First-principles data

Crystal  Symmetry  Case  Theory  Remark  Result
FeSi-type ZrSb  -  -  r²SCAN  -  plasma frequency 3.8 eV; Fermi-surface rms of the electron group velocity 0.54 ×10⁶ m/s; logarithmic average phonon frequency ω_log 16 meV; α²F(ω)/ω-weighted RMS phonon energy 18 meV; product λ⟨ω²⟩ of electron-phonon coupling strength and mean-square phonon energy 95 meV²; phonon energy at which the cumulative electron-phonon coupling λ(ω) reaches half its total 17 meV
NbSiTe  P4/nmm, No. 129  -  r²SCAN+rVV10  -  reflectivity (450 nm) 44 %; reflectivity (550 nm) 42 %; reflectivity (633 nm) 38 %; reflectivity (650 nm) 37 %
Pd₆ZnAs₂  C2/m, No. 12  -  r²SCAN  -  free-carrier plasma energy without interband screening 4.68 eV; lowest unscreened intraband plasma energy over electric-field directions 4.09 eV; lowest-energy plasmon 16.69 eV; Q_LSP (−ε′/ε″) at 633 nm 0.50; solar-weighted absorptance of an optically thick sample 35 %; visible light transmittance of a 10 nm film 30 %
TmCu4Ag  F-43m  -  r²SCAN  -  number of electrons in occupied 5d states per Tm atom 2.6; occupied Tm 5d band center relative to the Fermi level -2.78 eV; number of electrons in occupied 3d states per Cu atom 9.7; occupied Cu 3d band center relative to the Fermi level -3.15 eV; number of electrons in occupied 4d states per Ag atom 9.8; occupied Ag 4d band center relative to the Fermi level -5.17 eV
CuTaS₃  Pnma, No. 62  conduction-band electrons  r²SCAN with spin–orbit coupling  The undoped crystal's own electrons and holes change the coefficient by 10 μV/K or more up to 10¹⁹ per cm³ at 600 K and up to 10²⁰ at 900 K, and the second set's often at heavier doping and lower temperature too. Those values hang on the gap, and on giving electrons and holes the same relaxation time. r2SCAN usually makes a gap too narrow  Seebeck coefficient α for a doping density of 1e+18/cm³ at 300 K -618 μV K⁻¹; Seebeck coefficient α for a doping density of 1e+19/cm³ at 300 K -420 μV K⁻¹; Seebeck coefficient α for a doping density of 1e+20/cm³ at 300 K -228 μV K⁻¹; Seebeck coefficient α for a doping density of 1e+21/cm³ at 300 K -61 μV K⁻¹
BaPr3Cu4  R-3m  -  r²SCAN+rVV10  -  atomic volume 27.4 Å^3/atom
Tb₃ONSe₂  C2/m, No. 12  point defect F_O  HSE  4f levels left out  (0/+) donor level above the valence band 2.88 eV; (0/+) donor level below the conduction band 0.06 eV
Fe₂Mn  C2/m, No. 12  ε_[010] = +3%, uniaxial  DFT-LDA  -  net magnetic moment μ 0.00 Bohr magnetons per atom
Cu₂MgSnTe₄  I4̄2m, No. 121  -  r²SCAN+rVV10  -  incompressibility 50 GPa
K3PrY2Te6  C2/m  -  r²SCAN+rVV10  -  mh* (∥ a) 0.40 m_0; hole effective mass along the b axis 0.40 m_0; effective mass of holes along c* 2.2 m_0
AgAlO2  P63/mmc  +3.38% shear strain between [11-20] and [0001]  PBE0  -  calculated Eg^dir 4.903 eV
Pb2ZnF6  P42/ncm  -  r²SCAN with spin–orbit coupling  -  r²SCAN bandgap including SOC 4.06 eV
Rb₃BiSe₄  I4̄3m, No. 217  -  BEEF-vdW  -  conduction-band effective mass 0.80 m_0
C15H15N5O2  P-1  -  r²SCAN+rVV10 shifted to the HSE06 gap  -  calculated absorption onset energy minus bandgap 0.00 eV; direct optical absorption onset E_onset at 10 μm⁻¹ 2.12 eV; ideal solar cell efficiency for a 0.5 μm thick absorber with direct absorption only 21.2 %
BiInS3  Pnma  -  r²SCAN+rVV10  -  heat of formation -0.58 eV per atom
MoCoNi₂Si₅(100) surface  Imm2, No. 44  3.8 Å thick layer  HSE  -  WF 4.78 eV
CdSnP₂ (101) (I4̄2d)/Si₃N₄ (112̄0) (P6₃/m) heterostructure  -  -  r²SCAN+rVV10 with HSE06 band edges  -  valence band offset (film relative to the substrate) 1.49 eV; conduction band offset (film relative to the substrate) -3.10 eV
beta-zinc oxalate  -  point defect Hᵢ  HSE  -  (-/+) transition level above the valence band 3.25 eV; (-/+) transition level below the conduction band 1.93 eV
Y2CuO4  Cmce  (110) surface, 4.9 Å film  r²SCAN  -  WF 3.77 eV
Cu6ZnO8  Fm-3m  -  r²SCAN  -  volume-normalised absorption cross-section of a small spherical particle in water over 400–700 nm 20 μm²/μm³; volume-normalised absorption cross-section of a small spherical particle in water over 700–1350 nm 9.0 μm²/μm³
B₂AsSb  R3m, No. 160  ε_[11̄00] = +1.5%, uniaxial  SOGGA  -  atomic volume 15.8 Å^3/atom
BaSr₂MgSi₂O₈  P3̄m1, No. 164  point defect V_Mg  r²SCAN with HSE06 band edges  -  number of unpaired electrons in the -1 charge state 1; number of unpaired electrons in the -2 charge state 0.00
copper germanate  Pbam, No. 55  -  r²SCAN+U  -  average Bader volume per Cu atom 10.8 Å3; average Bader volume per Ge atom 7.7 Å3; average Bader volume per O atom 13.9 Å3
C₇H₉Cl₃GaN  P1̄, No. 2  -  r²SCAN+rVV10  -  average Bader volume per N atom 12.9 Å3; average Bader volume per H atom 6.5 Å3; average Bader volume per Ga atom 10.6 Å3; average Bader volume per C atom 10.0 Å3; average Bader volume per Cl atom 34.6 Å3